First-principles data

r²SCAN predicts that Sr2LaFe3O9 (P-3m1, No. 164) (remark: other calculations of this phase find no net moment) has a magnetic moment of 12.05 μB per formula unit. r²SCAN+rVV10 predicts that TiMoS2Te2 (P-6m2, No. 187) has a total magnetic moment of 0.23 μB per formula unit. GGA-PBEsol gives PtCoCuAl (P4mm, No. 99) (remark: another spin order may be lower) a magnetic moment of 1.10 μB/formula unit. GGA-PBEsol gives Cs2UI4Br2 (I4/mmm) (remark: other calculations of this phase find no net moment) a total magnetic moment of 2.00 μB per formula unit. HSE06+D3 gives Ba3Sc2O5I2 (I4/mmm) a total spin moment per formula unit of 0.00 μB. r²SCAN+rVV10 predicts that Ca3Ga2P4 (C2/c, No. 15) has a magnetic moment per formula unit of 0.00 μB. r²SCAN+rVV10 gives Rb8HBr4F3 (R-3m) a net moment of 0.00 μB/formula unit. r²SCAN+rVV10 predicts that La2SiN2S2 (C222_1, No. 20) (remark: the magnetic order is undecided) has a magnetic moment per formula unit of 0.2 μB. r²SCAN gives Na2MoBr6 (R-3, No. 148) a net moment of 2.00 μB/formula unit. r²SCAN predicts that La2ZnBi4 (P-4m2, No. 115) has a magnetic moment of 0.00 μB per formula unit. r²SCAN+rVV10 predicts that LiTeBr4 (Cccm, No. 66) has a total magnetic moment of 0.00 μB per formula unit. GGA-PBEsol gives HfCo2In (Immm, No. 71) (remark: another spin order may be lower) a magnetic moment per formula unit of 1.02 μB. r²SCAN gives caesium tungstate (Cs2WO4) (C2/m, No. 12) a total spin moment of 0.00 μB per formula unit. r²SCAN predicts that EuCu2Ga2 (P4/nmm, No. 129) (remark: another spin order may be lower) has a net magnetic moment of 7.06 μB per formula unit. r²SCAN gives Mn2AlO3F (Pnma, No. 62) a total magnetic moment of 0.00 μB per formula unit. r²SCAN predicts that R-phase bismuth iron oxide has a magnetic moment of 0.00 μB/formula unit. HSE gives dicalcium manganate (Ca2MnO4) (Pbam, No. 55) (remark: the magnetic order is undecided) a total spin moment per formula unit of 0.00 μB. GGA-PBEsol predicts that MnFe2Co3 (Cmmm, No. 65) has a total magnetic moment per formula unit of 12.08 μ_B. r²SCAN predicts that orthorhombic trichromium dicarbide has a total magnetic moment per formula unit of 0.00 μB. r²SCAN gives Li2CaBr4 (Cmmm) a magnetic moment of 0.00 μB/formula unit. r²SCANh gives Sr2ScO3 (Immm) a total spin moment of 0.00 μB per formula unit. r²SCAN gives NaLuO2 (Fd-3m, No. 227) a total spin moment of 0.00 μB/formula unit. rev-vdW-DF2 predicts that silver(I) cyanate (AgOCN) (P2_1/m, No. 11) has a total spin moment of 0.00 μB per formula unit. r²SCAN+rVV10 gives β-vanadia a net moment per formula unit of 0.00 μB. revTPSS gives V4Si4SbAs3 (P4mm) a total spin moment of 0.00 μB/formula unit. DFT-LDA predicts that FeIr4Zn2Sn (P4/mmm, No. 123) has a magnetic moment per formula unit of 4.22 μB. r²SCAN+U+rVV10 predicts that HgMnBr3 (C2/m, No. 12) has a magnetic moment per formula unit of 0.00 μB. r²SCAN gives La2Th5O13 (R-3m, No. 166) a total magnetic moment per formula unit of 0.00 μ_B. r²SCAN+rVV10 gives ScSiTe3 (R-3) a total magnetic moment of 0.00 μB/formula unit. r²SCAN+rVV10 predicts that Cs2KCdCl5 (Ima2) has a magnetic moment per formula unit of 0.00 μB. r²SCAN gives Ta2ON2 (P31m, No. 157) a magnetic moment of 0.00 μB per formula unit. HSE06+D3 predicts that Cu7RuV8O32 (P1, No. 1) (remark: the magnetic order is undecided) has a magnetic moment per formula unit of 3.00 μB.